DFT results

compound; functional; max. AOFM for longitudinal acoustic waves [10⁻¹⁵ s³/kg]; maximum n⁷p²/(ρv) for Brillouin scattering [10⁻⁹ m² s/kg]; orientation-averaged dn/dp [10⁻³ per GPa]; largest stress-optical coefficient [per TPa]
chernovite (yttrium orthoarsenate); r2SCAN+rVV10; 1.13; 72.0; 0.98; 12.43